{"compound": "Al₃GaPd₄", "space_group": "R-3m", "method": "r2SCAN", "product of resistivity and electron mean free path along the least favourable axis [×10⁻¹⁶ Ω m²]": 9.04}
{"compound": "V5Si", "space_group": "Cmmm", "method": "r2SCAN", "product of resistivity and electron mean free path along the least favourable axis [×10⁻¹⁶ Ω m²]": 18.8}